Q: What does r2SCAN+rVV10 give for AgPbI3 [P21/m, monoclinic]?
A: The formation energy per atom is -0.54 eV per atom.